Computed values

HSE run on Ga₈Te₃Se₅, As substituting for Se (As_Se) (site 1 of 5) in a sheet, As doping level: 20% finished: theoretical widest gap near the Fermi level = 1.454 eV, theoretical gap between filled and empty levels = 0.000 eV
r²SCAN run on Cd₂MnS₃ in P6₃mc, +2% biaxial strain parallel to (11-20) (remark: not the ground state) finished: lowest optical phonon at the zone centre (negative if imaginary) = 26.34 cm⁻¹
BEEF-vdW run on PdAgO₂ in Pmmm, -2% biaxial strain parallel to (001) finished: volume = 14.2 Å³ per atom
HSE run on CaMn(BO3)2 in R-3 finished: theoretical least direct gap = 3.85 eV
r2SCAN+rVV10 run on K3BiPu2Se6 in C2/m finished: energy above hull = 0.0 meV/atom, cohesive energy = 3.95 eV/atom, density = 5.94 g/cm³
DFT-LDA run on CoTeCl in C2/m finished: theoretical band gap = 0.36 eV
rVV10 run on Hg₂SbI₂ in P-1 (remark: doubtful) finished: electron effective mass = 0.33 electron masses
r2SCAN+rVV10 run on CaHPO₄·2H₂O in Cc finished: electron mass (at 5° from [101]) = 0.48 m_e, electron mass (along b) = 0.51 m_e, electron mass (along [10−1]) = 0.54 m_e
r²SCAN run on MnSb3 in Im-3 finished: density = 6.26 g/cm³, energy above competing phases = 55 meV/atom, cohesive energy = 2.78 eV/atom, states at Fermi level = 0.36 per eV per atom
AM05 run on Rh in R-3m finished: density of states within about 0.2 eV of the Fermi level = 1.516 states/eV per atom, mean Fermi velocity = 4.021 10⁵ m/s
r2SCAN+rVV10 run on Ba₂PdGe in R3m finished: cohesive energy = 3.89 eV/atom, density = 4.90 g/cm³
r2SCAN+rVV10 run on C₈H₁₃ClN₄O₃ in C2 finished: elastic constant (C44) = 6.7 GPa, elastic constant (C55) = 15.2 GPa, elastic constant (C66) = 7.6 GPa, elastic constant (C15) = 20.5 GPa, elastic constant (C25) = 3.4 GPa, elastic constant (C35) = 9.1 GPa
MACE-MPA-0 (machine-learned potential) run on L10 NiFe in P4/mmm, +3% uniaxial strain along [100] finished: lowest optical phonon at the zone centre (negative if imaginary) = 166.8 cm⁻¹
GGA-PBEsol run on ScSbTi₄O₁₁ in Cm finished: hole mass (harmonic mean over directions) = 1.936 m_e, highest zone-centre vibration of the computed cell = 916.1 cm⁻¹
r2SCAN+U run on Li₄MnCr₃O₈ in C2/m finished: energy above hull = 16 meV/atom, density = 4.31 g/cm³
r2SCAN+rVV10 run on Y₃SbSe in Pnma, Mössbauer hyperfine parameters of 121Sb finished: isomer shift against InSb (Sb) = 1.69 mm/s, quadrupole coupling (Sb) = 4.87 mm/s, field gradient Vzz (Sb) = -11.1 ×10²¹ V/m², field gradient's asymmetry (Sb) = 0.72
r²SCAN run on V₂W in I4/mmm, neutral O in an interstitial position (Oᵢ), 27-atom simulation cell finished: largest shift of a host atom = 0.345 Å
r²SCAN run on Nd(HCO₂)₃ in R3m (remark: signs depend on the cell's orientation) finished: ions' part of the Pockels coefficient (r22) = -1.55 pm/V, ions' part of the Pockels coefficient (r51) = -1.82 pm/V, ions' part of the Pockels coefficient (r33) = 0.80 pm/V, ions' part of the Pockels coefficient (r13) = -0.75 pm/V
PET-MAD-S 1.6 (machine-learned potential) run on Ga₂AlAsSb₂ in P3m1 finished: formation energy = -0.29 eV per atom
r2SCAN+U run on SrZnCo(PO₄)₂ in P-1 finished: electrons per atom (filled shells, Zn 3d) = 9.9, band centre from the valence band top (filled shells, Zn 3d) = -4.80 eV, electrons per atom (filled shells, Co 3d) = 7.2, band centre from the valence band top (filled shells, Co 3d) = -2.40 eV, electrons per atom (filled shells, P 3p) = 1.0, band centre from the valence band top (filled shells, P 3p) = -5.62 eV
r2SCAN+U run on alpha-Co₂P₂O₇ in P2₁/c finished: density = 3.98 g/cm³, energy above competing phases = -14 meV/atom
r²SCAN run on TiMoSb₄ in Cm finished: quadrupole coupling size (Mo) = 3.76 MHz, highest NQR line (Mo) = 1.03 MHz
r²SCAN run on Sc5ZrIr4 in P4/mmm finished: elastic constant (C11) = 222 GPa, elastic constant (C12) = 106 GPa, elastic constant (C13) = 97.8 GPa, elastic constant (C33) = 152 GPa, elastic constant (C44) = 75.4 GPa, elastic constant (C66) = 69.4 GPa
r2SCAN+SOC run on BaSrCdSb₂ in Cmc2₁ finished: valence split off energy = 0.57 eV, valence spin splitting = 0.00 meV, valence spin splitting coefficient α = 0.09 eV Å, conduction spin splitting = 0.00 meV, conduction spin splitting coefficient α = 0.18 eV Å